DFT results

DFT (PBE) gives zinc-blende ZnS (space group F-43m) a unit cell volume of 164.1 Å³, a number of atoms in the cell of 8 and a volume per atom of 20.51 Å³. GFN1-xTB (tight binding) gives Ti₃ZrO₈ (space group Cmmm, No. 65) a volume of the conventional unit cell of 234.4 Å³ and a number of formula units Z of 2. HSEsol predicts that Al₃CuRh₂ (space group P4/mmm, No. 123) has a cell volume (Z = 1) of 77.16 Å³. r²SCANh gives BiRb₄O₃I (space group P3m1, No. 156) a cell volume (9 atoms) of 280.9 Å³ and a volume per atom of 31.21 Å³. r²SCAN+rVV10 gives SnSrOSe (space group Pnma, No. 62) a unit cell volume (Z = 4) of 383.8 Å³. DFT (PBEsol) gives Sc2Se2Te (space group I-4m2) a cell volume of 278.9 Å³ and a number of atoms in the cell of 10. DFT (r2SCAN) gives CaNa₄TeI₄ (space group I4/mmm, No. 139) a volume of the unit cell (Z = 2) of 665.4 Å³. DFT (r2SCAN) predicts that Ce2Mg6Si3 (space group P-62m) has a volume of the conventional unit cell (Z = 1) of 250.4 Å³ and a volume per atom of 22.76 Å³.